Computed values

Compound  Symmetry  Case  Functional  Remark  Result
Au<sub>2</sub>O<sub>7</sub>Se<sub>2</sub>  Pba2  Au self-interstitial (Au<sub>i</sub>)  r2SCAN+rVV10 with HSE06 band edges  -  no. of unpaired e⁻ (charge +2) 1; no. of unpaired e⁻ (charge +1) 0.00; no. of unpaired e⁻ (charge 0) 1
InLiSe<sub>2</sub>  Pna2<sub>1</sub>  substitutional Mg impurity at the In site (Mg<sub>In</sub>)  r2SCAN+rVV10 with HSE06 band edges  -  no. of unpaired e⁻ (charge +1) 0.00; no. of unpaired e⁻ (charge 0) 1; no. of unpaired e⁻ (charge -1) 0.00
B<sub>4</sub>Ba<sub>2</sub>Se<sub>13</sub>  P2<sub>1</sub>/c  substitutional Br impurity at the Se site (Br<sub>Se</sub>), at (0.46, 0.23, 0.94) on a 4e lattice site  r2SCAN with HSE06 band edges  -  no. of unpaired e⁻ (charge +1) 0.00; no. of unpaired e⁻ (charge 0) 1; no. of unpaired e⁻ (charge -1) 0.00
Ag<sub>2</sub>CdSSe<sub>3</sub>Si  Cm  vacancy on the Se sublattice (V<sub>Se</sub>), crystallographic site 2a located at 0.67, 0, 0.24  r2SCAN+rVV10 with HSE06 band edges  -  no. of unpaired e⁻ (charge +2) 0.00; no. of unpaired e⁻ (charge 0) 0.00; no. of unpaired e⁻ (charge -1) 1; no. of unpaired e⁻ (charge -2) 0.00
BiVO4  Pbcn  F on O's site, site 8d at 0.15 0.31 0.04  r2SCAN with HSE06 band edges  -  no. of unpaired e⁻ (charge +1) 0.00; no. of unpaired e⁻ (charge 0) 1
defect chalcopyrite Ga<sub>2</sub>Se<sub>4</sub>Zn  I-4  substitutional Si impurity at the Ga site (Si<sub>Ga</sub>), 2c lattice site at (0, 0.5, 0.25) in reduced coordinates  r2SCAN with HSE06 band edges  -  no. of unpaired e⁻ (charge +1) 0.00; no. of unpaired e⁻ (charge 0) 1; no. of unpaired e⁻ (charge -1) 0.00
H<sub>12</sub>K<sub>2</sub>N<sub>6</sub>Sn  R-3  vacancy on the N sublattice (V<sub>N</sub>)  r2SCAN with HSE06 band edges  further charges may be stable  no. of unpaired e⁻ (charge +1) 0.00; no. of unpaired e⁻ (charge 0) 1
TiSn3O8  Immm  Nb on Ti's site  r2SCAN with HSE06 band edges  further charges may be stable  no. of unpaired e⁻ (charge +1) 0.00; no. of unpaired e⁻ (charge 0) 1
trigonal LiNbO<sub>3</sub>  -  substitutional H impurity at the O site (H<sub>O</sub>)  r2SCAN with HSE06 band edges  further charges may be stable  no. of unpaired e⁻ (charge +1) 0.00; no. of unpaired e⁻ (charge 0) 1
BaAgTeF  P4/nmm  La on Ba's site  r2SCAN+rVV10 with HSE06 band edges  further charges may be stable  no. of unpaired e⁻ (charge +1) 0.00; no. of unpaired e⁻ (charge 0) 1
Li<sub>3</sub>S<sub>4</sub>TiTl  P-43m  substitutional F impurity at the S site (F<sub>S</sub>)  r2SCAN+rVV10 with HSE06 band edges  -  no. of unpaired e⁻ (charge +1) 0.00; no. of unpaired e⁻ (charge 0) 1; no. of unpaired e⁻ (charge -1) 0.00
cubic F<sub>3</sub>Sc  -  Sc self-interstitial (Sc<sub>i</sub>)  r2SCAN with HSE06 band edges  -  no. of unpaired e⁻ (charge +3) 0.00; no. of unpaired e⁻ (charge +2) 1; no. of unpaired e⁻ (charge 0) 1